Compound	Symmetry	Method	Remark	Result
Zn₂FeLa	P4/mmm, No. 123	WC	not the ground state	magnetic moment 2.11 μB per formula unit
Co3Pt	I4/mmm	mBEEF	-	magnetic moment per formula unit 6.10 μB
Cu₃AsTe₄	Pmn2₁, No. 31	r²SCAN	-	total spin moment 0.00 μB per formula unit
Os₃IrTe₈	R3̄, No. 148	r²SCAN+rVV10	-	total magnetic moment 0.00 μB/formula unit
RhBaH₂	P3₁21, No. 152	r²SCAN+rVV10	-	total spin moment 0.00 μB/formula unit
Mn₂ErSi₂	I4/mmm, No. 139	r²SCAN	other calculations of this phase find no net moment	total magnetic moment 7.24 μB per formula unit
As₃P	R3m, No. 160	r²SCAN	-	net magnetic moment 0.00 μB/formula unit
Ru₂NdP₂	I4/mmm, No. 139	MS-B86bl	not the ground state	net magnetic moment 3.4 μB/formula unit